Calculated properties

formula; symmetry; method; remark; result
wurtzite-derived Mg₂PN₃; -; TM; -; "cell volume V 257.9 Å³; number of formula units Z 4"
Al₄CN₂S; I4̄2m, #121; HSE06; -; "cell volume V 200.8 Å³; number of formula units Z 2"
sulvanite-type Cu₃VSe₄; -; r2SCAN; -; cell volume V (Z = 1) 173.8 Å³
ThMnSbN; P4/nmm, #129; r2SCAN; -; "cell volume V 170.6 Å³; number of atoms in the cell 8"
Ti₇CrCN₃; C2, #5; PBEsol; -; cell volume V (24 atoms) 291.2 Å³
MgSc3Zr2N6; C2/m; r2SCAN; -; "cell volume V (Z = 2) 275.8 Å³; volume per atom 11.49 Å³"
Au₂In; Cmc2₁, #36; PET-OMat-S (machine-learned potential); doubtful: it relaxed to a cell whose proportions differ from the given one's by over 8%; "cell volume V 250.0 Å³; number of atoms in the cell 12"
Ni₅Pt₇; P4/mmm, #123; r2SCAN; -; cell volume V (12 atoms) 162.2 Å³
HoThSe₂; R3̄m, #166; r2SCAN; -; cell volume V (hexagonal axes, Z = 3) 296.6 Å³
Y2CS; R-3m; r2SCAN; -; cell volume V (hexagonal axes, 12 atoms) 228.6 Å³
CaTi2SnO6; Pmc21; r2SCAN; -; "cell volume V 239.0 Å³; number of formula units Z 2; volume per atom 11.95 Å³"
wurtzite BSb; -; PBEsol; -; cell volume V (Z = 2) 71.47 Å³
Pb₂CuZnO₄; P4/mmm, #123; MACE-MPA-0 (machine-learned potential); -; "cell volume V 130.3 Å³; number of atoms in the cell 8"
Sr₂AgGe₂; C2/m, #12; r2SCAN+D3(BJ); -; "cell volume V 521.5 Å³; number of formula units Z 4"
BaPb₂F₆; Immm, #71; SevenNet-0 (machine-learned potential); -; "cell volume V 338.1 Å³; number of atoms in the cell 18"
CaZn₂Al₂; P4/nmm, #129; r2SCAN; -; "cell volume V 192.1 Å³; number of formula units Z 2"
Pb2ScNbO6; Pmm2; LDA; -; "cell volume V (Z = 1) 132.4 Å³; volume per atom 13.24 Å³"
Y₃Sc₄N₇; R3m, #160; PBEsol; -; cell volume V (hexagonal axes, 42 atoms) 524.2 Å³
La3LuCo2Sn5; Cm; PET-OMat-S (machine-learned potential); -; cell volume V (Z = 2) 559.4 Å³
Li2TaNbO6; R3; PBE; -; "cell volume V (hexagonal axes, 30 atoms) 327.7 Å³; volume per atom 10.92 Å³"
KLi7Ni2O6; C2/m; PBE+U; -; cell volume V (32 atoms) 361.6 Å³
zinc-blende ZnS; -; Stillinger-Weber (force field); -; cell volume V (8 atoms) 158.0 Å³
Fe6NiGe6; Immm; r2SCAN; -; "cell volume V 348.9 Å³; number of formula units Z 2"
Sr₅Ta₆O₂₀; P1̄, #2; r2SCAN+rVV10; -; "cell volume V 852.5 Å³; number of formula units Z 2"
RbAuF₆; R3̄m, #166; PBEsol; -; cell volume V (hexagonal axes, 24 atoms) 406.6 Å³
ordered Sr₀.₅Ca₀.₅PdO₃; Amm2, #38; r2SCAN; -; "cell volume V 234.8 Å³; number of atoms in the cell 20; volume per atom 11.74 Å³"
Cu₅In; P6̄2m, #189; optB88-vdW; -; cell volume V (Z = 1) 81.59 Å³
ScInPbBr₆; P312, #149; PBEsol; -; "cell volume V 313.5 Å³; number of atoms in the cell 9; volume per atom 34.83 Å³"
RuPtPdNi₅; P4/mmm, #123; PET-OMat-S (machine-learned potential); -; "cell volume V (8 atoms) 99.49 Å³; volume per atom 12.44 Å³"
hexagonal Na₃Bi; P6₃/mmc, #194; PBEsol; -; cell volume V (8 atoms) 243.9 Å³
CoCu; P6₃/mmc, #194; MACE-MPA-0 (machine-learned potential); -; cell volume V (4 atoms) 45.73 Å³
BaNi₂Al; P2/m, #10; r2SCAN; -; cell volume V (152 atoms) 3505 Å³